Computed values

With r²SCAN, we obtain for RbNaCd₃O₄ [Cm] a hole mass (along b) of 1.0 m_e, a hole mass (at 10° from a) of 12 m_e and a hole mass (at 10° from the normal to the ab plane) of 26 m_e.
Calculations on KAu₂ [Imma] with SOGGA yield an energy of formation of -0.03 eV per atom.